{"compound": "ThRb₂Br₂I₄", "space_group": "C2/m, #12", "method": "DD-r2SCANH+SOC", "calculated energy gap [eV]": 5.32}
{"compound": "ordered Na₁.₅Li₁.₅As", "space_group": "P-3m1, #164", "method": "r2SCAN meta-GGA", "crystal density [g/cm³]": 2.48, "formation energy ΔEcp relative to the most competing phases [meV per atom]": 8, "cohesive energy [eV per atom]": 2.39}
{"compound": "ordered Sn₀.₅Ge₀.₅Te", "space_group": "Cm, #8", "method": "SevenNet-0 (machine-learned potential)", "mean atomic volume [Å^3/atom]": 30.9}
{"compound": "a-HfSiO₄", "system": "Cᵢ, site average", "method": "HSE06 hybrid DFT", "remark": "this method failed its lab check; a learned potential made the glass", "defect U_eff, charge state +2 [eV]": 2.94, "defect U_eff, charge state +1 [eV]": -0.77, "defect U_eff, charge state 0 [eV]": 0.98, "defect U_eff, charge state -1 [eV]": 0.11, "defect U_eff, charge state -2 [eV]": 0.99}